Calculated properties

Formula; Space group; Functional; Result
V2LiO5; Cmc21; r2SCAN+U+rVV10; "conventional cell volume 394.2 Å³; number of formula units Z 4; volume per atom 12.32 Å³"
PoTe2; P-3m1; vdW-DF-cx; "conventional cell volume 100.1 Å³; number of formula units Z 1"
Ga3InAs2Sb2; R3m; optB88-vdW; conventional cell volume (hexagonal axes, 24 atoms) 677.0 Å³
Co2CuAl3; P4/mmm; r2SCAN; "conventional cell volume 71.40 Å³; number of atoms in the cell 6"
SnBe2GePAs3; P1; r2SCAN; "conventional cell volume 163.4 Å³; number of formula units Z 1; volume per atom 20.43 Å³"
NiTiGe; Pnma; LDA; "conventional cell volume 158.7 Å³; number of atoms in the cell 12; volume per atom 13.23 Å³"
HgCd4S4Te; Imm2; r2SCAN; "conventional cell volume 547.4 Å³; number of atoms in the cell 20"
Hg3Y; P63/mmc; r2SCAN; "conventional cell volume 187.0 Å³; number of atoms in the cell 8"
Si9O2N6; P21; r2SCAN; "conventional cell volume 470.9 Å³; number of atoms in the cell 34"
SmCsTe2; P63/mmc; r2SCAN+rVV10; conventional cell volume (Z = 2) 322.0 Å³
InLiI2; I-42d; HSE06+D3; "conventional cell volume 567.7 Å³; number of atoms in the cell 16; volume per atom 35.48 Å³"
AlGaIn2N4; I-42m; PBE; "conventional cell volume 214.8 Å³; number of formula units Z 2; volume per atom 13.42 Å³"